r2SCAN, of the electrons alone predicts that ordered In0.5Ga0.5S (P-1) has a birefringence magnitude of 0.549 and a refr. index of 2.741.